First-principles data

When UOAt (P4/nmm) is calculated with r²SCAN+rVV10, the mean electron mass is 1.20 m_e. When Sc2ZnGeO5 (P3m1) is calculated with AK13 (remark: doubtful), the mean electron mass is 0.70 m_e. We ran r²SCAN+rVV10 on Bi2 S5 Te1 (Cmcm) and found that its mean electron mass is 0.15 m_e. We ran PBEsol on As1 F4 K1 (C2) and found that its mean electron mass is 1.89 m_e. We ran r²SCAN+SOC on In2 N6 Sc3 Y1 (P2/m) and found that its mean electron mass is 0.32 m_e. When C1 Cs1 F5 (Amm2) is calculated with r2SCAN, the mean electron mass is 0.61 m_e. When cubic RbSrCl3 is calculated with r²SCAN+rVV10, the mean electron mass is 0.46 m_e. We ran r2SCAN on AgRhS2 (P63/mmc) and found that its mean electron mass is 0.32 m_e. We ran optB88-vdW on Br3 C1 F3 Ge1 (C2/m) (at 2 GPa) and found that its mean electron mass is 1.48 m_e. In the lab, ZnAs2 (monoclinic, P21/c) shows an electron mass of 0.35 m_e. We ran HSE06 on ZnAs$_2$ (zinc diarsenide) (Pna2$_1$) and found that its mean electron mass is 0.43 m_e. We ran r²SCAN+rVV10 on Cd1 Cl5 Cs1 Rb2 (I4/mcm) and found that its mean electron mass is 0.57 m_e. We ran HSE06+D3 on C2Cl4N3P (Cmcm) (at 1 GPa) (remark: doubtful) and found that its mean electron mass is 3.40 m_e. We ran r²SCAN+rVV10 on C$_6$H$_9$NO$_7$S (P-1) and found that its mean electron mass is 21.00 m_e. When P$_2$Se$_5$ (phosphorus pentaselenide) (Fdd2) is calculated with PBEsol, the mean electron mass is 0.82 m_e. We ran r2SCAN on KHSeO3 (P-1) and found that its mean electron mass is 1.60 m_e. We ran WC on CuBGeS4 (I-4) and found that its mean electron mass is 0.33 m_e. When KLi3Fe(C2O4)3 (C2/c) is calculated with r²SCAN+U, the mean electron mass is 9.00 m_e. We ran r²SCAN+rVV10 on Ba1 Cu2 S1 Se3 Si1 (P1) and found that its mean electron mass is 0.44 m_e. We ran rVV10 on Cl4 Hg1 Ti2 (C2/m) (remark: doubtful: the gap is so narrow that the bands may be inverted) and found that its mean electron mass is 1.59 m_e. When Bi2 O4 Sr3 Te2 (R-3m) is calculated with HSE06+D3(BJ), the mean electron mass is 0.47 m_e. When C$_9$H$_{16}$B$_{10}$N$_2$ (P-1) is calculated with r²SCAN+rVV10, the mean electron mass is 3.30 m_e. When HfTiO$_4$ (hafnium titanate) (P-42$_1$m) (under biaxial strain of +1% in the (001) plane, other dimensions fixed) is calculated with PBEsol (remark: doubtful), the mean electron mass is 3.17 m_e. We ran LAK on 2H-YCuO$_2$ (P6$_3$/mmc) (ε$_{biax}$ = -2.4% in the (10-10) plane) and found that its mean electron mass is 0.72 m_e. We ran r2SCAN on S5 Sr2 Ti1 Zn1 (Cmc2$_1$) and found that its mean electron mass is 0.93 m_e.